Simulation summary

| compound | space group | theory | result |
|---|---|---|---|
| MnFe | P4/mmm, no. 123 | PBEsol+DMFT | electronic specific-heat coefficient γ 11.602 mJ/(mol K²) |
| PtAg5Zn6 | Immm | DFT (r2SCAN) | distance to the convex hull 34 meV/atom; E_coh 2.55 eV/atom; DOS(EF) 0.25 per eV per atom; bare Sommerfeld coefficient 7.0 mJ/(mol K²); density 10.19 g/cc; E_form (SOC) -0.135 eV/atom |
| SrNi2Bi2 | P2_1/m, no. 11 | DFT (r2SCAN) | distance to the convex hull 113 meV/atom; E_coh 3.44 eV/atom; DOS(EF) 0.56 per eV per atom; bare Sommerfeld coefficient 6.65 mJ/(mol K²); density 9.15 g/cc; E_form (SOC) -0.269 eV/atom |
| La3Ir2Ga4 | C2/m | DFT (r2SCAN) | distance to the convex hull 42 meV/atom; E_coh 4.95 eV/atom; DOS(EF) 0.62 per eV per atom; bare Sommerfeld coefficient 13.14 mJ/(mol K²); density 8.82 g/cc; E_form (SOC) -0.792 eV/atom |
| Ca4Mg2CoRh3 | C2, no. 5 | PBEsol+DMFT | electronic specific-heat coefficient γ 29.80 mJ/(mol K²) |
| Sc5RuRh4 | P4/mmm, no. 123 | DFT (r2SCAN) | distance to the convex hull 6 meV/atom; E_coh 5.82 eV/atom; DOS(EF) 0.27 per eV per atom; bare Sommerfeld coefficient 6.4 mJ/(mol K²); density 7.44 g/cc |
| Ta4Co3Ru5Al4 | P-43m | PBEsol+DMFT | electronic specific-heat coefficient γ 52.02 mJ/(mol K²) |
| ScCu6Ga4 | P-6m2 | DFT (r2SCAN) | distance to the convex hull 74 meV/atom; E_coh 3.71 eV/atom; DOS(EF) 0.32 per eV per atom; bare Sommerfeld coefficient 8.4 mJ/(mol K²); density 7.49 g/cc |